Computed values

Q: What does DFT (PBEsol) give for Al₂GaB₂N₅ [Imm2, orthorhombic]?
A: The unit cell volume (20 atoms) is 172.3 Å³ and the volume per atom is 8.616 Å³.

Task: estimate the HSE06 hybrid DFT result for TiHfTe₂ [P-62m, hexagonal].
Answer: unit cell volume (12 atoms) 265.5 Å³ and volume per atom 22.12 Å³

Task: estimate the GFN1-xTB (tight binding) result for NiAs-type AlAs [P6₃/mmc, hexagonal] (remark: doubtful: it relaxed to a cell whose proportions differ from the given one's by over 8%).
Answer: unit cell volume 67.01 Å³ and number of formula units Z 2

Task: estimate the r2SCAN meta-GGA result for TiZr₃Pb₄O₁₂ [P1, triclinic].
Answer: unit cell volume 280.8 Å³ and number of atoms in the cell 20

Task: estimate the DFT (PBEsol) result for TiTaSi2 [Immm].
Answer: unit cell volume 118.6 Å³, number of atoms in the cell 8 and volume per atom 14.83 Å³

Q: What does WC give for rock-salt SnSe?
A: The unit cell volume is 209.8 Å³ and the number of formula units Z is 4.

Q: What does PW91 give for CrTiCAs [R3m]?
A: The unit cell volume (hexagonal axes) is 151.6 Å³ and the number of formula units Z is 3.

Task: estimate the r2SCAN meta-GGA result for InBe₂CuTe₄ [I-4, tetragonal].
Answer: unit cell volume (Z = 2) 419.2 Å³

Q: What does r2SCAN+rVV10 give for BiAgCsCl₆ [C2, monoclinic]?
A: The unit cell volume is 626.6 Å³, the number of formula units Z is 2 and the volume per atom is 34.81 Å³.

Task: estimate the DFT-LDA result for marcasite FeTe2 [Pnnm].
Answer: unit cell volume (6 atoms) 121.2 Å³

Q: What does EAM (force field) give for Ti2Co2Al [Immm] (remark: doubtful: it relaxed to a cell whose proportions differ from the given one's by over 8%)?
A: The unit cell volume is 153.7 Å³ and the number of atoms in the cell is 10.

Q: What does HSE06 hybrid DFT give for Ti₄Si₂CN [P-3m1, trigonal]?
A: The unit cell volume (8 atoms) is 98.86 Å³.